First-principles data

[r²SCAN] tetragonal Pd₄CaSr₂As₃ [No. 115]: ε_1 at 633 nm = 2.9, ε_2 at 633 nm = 10
[r²SCAN] orthorhombic CuSb [No. 63]: ε_1 at 633 nm = -9.4, ε_2 at 633 nm = 11
[r²SCAN] hexagonal Ti₂Zr₃Sc [No. 189]: ε_1 at 633 nm = 1.3, ε_2 at 633 nm = 25
[r²SCAN] tetragonal AuRh₅Mg₂B₂ [No. 127]: ε_1 at 633 nm = -1.8, ε_2 at 633 nm = 22